With r2SCAN + spin-orbit coupling, we obtain for KTlO2 [No. 166] (remark: The undoped crystal's own electrons and holes change the coefficient by 10 μV/K or more up to 10¹⁸ per cm³ at 900 K, and the second set's often at heavier doping and lower temperature too. Those values hang on the gap, and on giving electrons and holes the same relaxation time. r2SCAN usually makes a gap too narrow. HSE06 gives these bands a gap of 2.04 eV) an intrinsic carrier conc. (T = 900 K) of 7.9e+16 cm⁻³.
Calculations on chalcopyrite BeSnAs2 [I-42d] with r2SCAN + spin-orbit coupling (remark: The undoped crystal's own electrons and holes change the coefficient by 10 μV/K or more up to 10¹⁸ per cm³ at 900 K, and the second set's often at heavier doping and lower temperature too. Those values hang on the gap, and on giving electrons and holes the same relaxation time. r2SCAN usually makes a gap too narrow. HSE06 gives these bands a gap of 1.22 eV) yield an intrinsic carrier conc. (T = 600 K) of 6.4e+15 cm⁻³ and an intrinsic carrier conc. (T = 900 K) of 2.6e+17 cm⁻³.
Calculations on Cu2HgGeTe2S2 [No. 42] with r2SCAN + spin-orbit coupling (remark: The undoped crystal's own electrons and holes change the coefficient by 10 μV/K or more up to 10²⁰ per cm³ at 300 K, up to 10²⁰ at 600 K and up to 10²¹ at 900 K, and the second set's often at heavier doping and lower temperature too. Those values, of which some even have their sign reversed, hang on the overlap, and on giving electrons and holes the same relaxation time. r2SCAN can close a real gap. HSE06 gives these bands a gap of 0.40 eV) yield an intrinsic carrier conc. (T = 300 K) of 1.4e+19 cm⁻³, an intrinsic carrier conc. (T = 600 K) of 3.2e+19 cm⁻³ and an intrinsic carrier conc. (T = 900 K) of 6.4e+19 cm⁻³.
With HSE06 + spin-orbit coupling, we obtain for AgZn2GaTe4 [I-42m] an intrinsic carrier conc. (T = 900 K) of 1.5e+15 cm⁻³.
With hybrid DFT (HSE06), we obtain for PrAgSn [P63mc] an intrinsic carrier conc. (T = 300 K) of 2.4e+20 cm⁻³, an intrinsic carrier conc. (T = 600 K) of 2.7e+20 cm⁻³ and an intrinsic carrier conc. (T = 900 K) of 3.1e+20 cm⁻³.
Calculations on Ca4In2N [I41/amd] with r2SCAN + spin-orbit coupling (remark: The undoped crystal's own electrons and holes change the coefficient by 10 μV/K or more up to 10²⁰ per cm³ at 300 K, up to 10²¹ at 600 K and up to 10²¹ at 900 K, and the second set's often at heavier doping and lower temperature too. Those values hang on the overlap, and on giving electrons and holes the same relaxation time. r2SCAN can close a real gap. HSE06 gives these bands no gap) yield an intrinsic carrier conc. (T = 300 K) of 2.2e+21 cm⁻³, an intrinsic carrier conc. (T = 600 K) of 2.2e+21 cm⁻³ and an intrinsic carrier conc. (T = 900 K) of 2.3e+21 cm⁻³.
Calculations on SrGa2P2 [No. 166] with r2SCAN + spin-orbit coupling (remark: The undoped crystal's own electrons and holes change the coefficient by 10 μV/K or more up to 10¹⁸ per cm³ at 600 K and up to 10¹⁹ at 900 K, and the second set's often at heavier doping and lower temperature too. Those values hang on the gap, and on giving electrons and holes the same relaxation time. r2SCAN usually makes a gap too narrow. HSE06 gives these bands a gap of 0.56 eV) yield an intrinsic carrier conc. (T = 300 K) of 3e+16 cm⁻³, an intrinsic carrier conc. (T = 600 K) of 1.6e+18 cm⁻³ and an intrinsic carrier conc. (T = 900 K) of 7.7e+18 cm⁻³.
With r2SCAN + spin-orbit coupling, we obtain for kravtsovite (PdAg2S) (remark: The undoped crystal's own electrons and holes change the coefficient by 10 μV/K or more up to 10²¹ per cm³ at 300 K, up to 10²¹ at 600 K and up to 10²¹ at 900 K, and the second set's often at heavier doping and lower temperature too. Those values, of which some even have their sign reversed, hang on the overlap, and on giving electrons and holes the same relaxation time. r2SCAN can close a real gap. HSE06 gives these bands no gap) an intrinsic carrier conc. (T = 300 K) of 5.2e+20 cm⁻³, an intrinsic carrier conc. (T = 600 K) of 5.4e+20 cm⁻³ and an intrinsic carrier conc. (T = 900 K) of 5.9e+20 cm⁻³.
With HSE06 + spin-orbit coupling, we obtain for BaRh2Ge2 [No. 139] an intrinsic carrier conc. (T = 300 K) of 2e+21 cm⁻³, an intrinsic carrier conc. (T = 600 K) of 2e+21 cm⁻³ and an intrinsic carrier conc. (T = 900 K) of 2e+21 cm⁻³.
With r2SCAN + spin-orbit coupling, we obtain for CsAuSe3 [No. 15] (remark: The undoped crystal's own electrons and holes change the coefficient by 10 μV/K or more up to 10¹⁸ per cm³ at 900 K, and the second set's often at heavier doping and lower temperature too. Those values hang on the gap, and on giving electrons and holes the same relaxation time. r2SCAN usually makes a gap too narrow. HSE06 gives these bands a gap of 1.71 eV) an intrinsic carrier conc. (T = 600 K) of 3.9e+14 cm⁻³ and an intrinsic carrier conc. (T = 900 K) of 6e+16 cm⁻³.
Calculations on TlScS2 [No. 194] with r2SCAN + spin-orbit coupling (remark: The undoped crystal's own electrons and holes change the coefficient by 10 μV/K or more up to 10¹⁸ per cm³ at 900 K, and the second set's often at heavier doping and lower temperature too. Those values hang on the gap, and on giving electrons and holes the same relaxation time. r2SCAN usually makes a gap too narrow. HSE06 gives these bands a gap of 1.27 eV) yield an intrinsic carrier conc. (T = 600 K) of 6.7e+15 cm⁻³ and an intrinsic carrier conc. (T = 900 K) of 3.1e+17 cm⁻³.
With r2SCAN + spin-orbit coupling, we obtain for zinc-blende HgSe [F-43m] (remark: The undoped crystal's own electrons and holes change the coefficient by 10 μV/K or more up to 10¹⁹ per cm³ at 300 K, up to 10²⁰ at 600 K and up to 10²⁰ at 900 K, and the second set's often at heavier doping and lower temperature too. Those values, of which some even have their sign reversed, hang on the overlap, and on giving electrons and holes the same relaxation time. r2SCAN can close a real gap. HSE06 gives these bands no gap) an intrinsic carrier conc. (T = 300 K) of 3.6e+18 cm⁻³, an intrinsic carrier conc. (T = 600 K) of 1.1e+19 cm⁻³ and an intrinsic carrier conc. (T = 900 K) of 2.2e+19 cm⁻³.
With HSE06 + spin-orbit coupling, we obtain for ZrSiTe [No. 129] an intrinsic carrier conc. (T = 300 K) of 6.8e+20 cm⁻³, an intrinsic carrier conc. (T = 600 K) of 7.1e+20 cm⁻³ and an intrinsic carrier conc. (T = 900 K) of 7.7e+20 cm⁻³.
Calculations on WSeS [No. 187] with HSE06 + spin-orbit coupling yield an intrinsic carrier conc. (T = 600 K) of 5.4e+15 cm⁻³ and an intrinsic carrier conc. (T = 900 K) of 2.2e+17 cm⁻³.
Calculations on Ag3InGa2Se6 [I-4] with HSE06 + spin-orbit coupling yield an intrinsic carrier conc. (T = 900 K) of 1.3e+16 cm⁻³.
Calculations on cubic TiS2 [Fd-3m] with HSE06 + spin-orbit coupling yield an intrinsic carrier conc. (T = 600 K) of 3.6e+18 cm⁻³ and an intrinsic carrier conc. (T = 900 K) of 1.6e+19 cm⁻³.